Calculated properties

- vacancy-ordered double perovskite cesium hexabromoplatinate(IV): PBEsol volume of the unit cell (36 atoms) 1197 Å³
- Ta7Fe [Im-3m]: EAM (force field) volume of the unit cell 272.1 Å³, number of formula units Z 2
- Sm3SbO7 [Amm2]: r2SCAN volume of the unit cell (Z = 4) 612.0 Å³
- Mo7O(P2O7)6 [Cm]: r2SCAN volume of the unit cell (124 atoms) 1685 Å³, volume per atom 13.59 Å³
- GeSiC2 [P-4m2]: AM05 volume of the unit cell (4 atoms) 44.42 Å³, volume per atom 11.11 Å³
- La3Eu4Rh4Te5 [R-3m]: PBE volume of the unit cell (hexagonal axes, 48 atoms) 1425 Å³, volume per atom 29.68 Å³
- B2 YZn [Pm-3m]: r2SCAN volume of the unit cell (Z = 1) 45.21 Å³
- PbCd3O2(OH)4F2 [P2/m]: r2SCAN+rVV10 volume of the unit cell (16 atoms) 177.4 Å³, volume per atom 11.09 Å³
- CuDyP$_2$ [I$\bar{4}$m2, No. 119]: r2SCAN volume of the unit cell (8 atoms) 141.5 Å³, volume per atom 17.69 Å³
- PtSi [Pmmn]: HSE06 volume of the unit cell (4 atoms) 58.44 Å³
- AuGePb [P6$_3$mc, No. 186]: r2SCAN+rVV10 volume of the unit cell 140.7 Å³, number of formula units Z 2
- BrHSeSn [R3m, No. 160]: rev-vdW-DF2 volume of the unit cell (hexagonal axes) 239.1 Å³, number of atoms in the cell 12, volume per atom 19.93 Å³
- Mn$_{12}$N$_5$Ti$_{12}$ [F$\bar{4}$3m, No. 216]: r2SCAN volume of the unit cell (116 atoms) 1478 Å³
- MgO$_3$Pd [R$\bar{3}$, No. 148]: HSE06 volume of the unit cell (hexagonal axes) 312.4 Å³, number of atoms in the cell 30
- trigonal Ti2SSeTe2 [P3m1]: rVV10 volume of the unit cell 148.7 Å³, number of formula units Z 1
- CuAu-ordered GaInP$_2$: PET-OMat-S (machine-learned potential) volume of the unit cell 94.22 Å³, number of formula units Z 1, volume per atom 23.56 Å³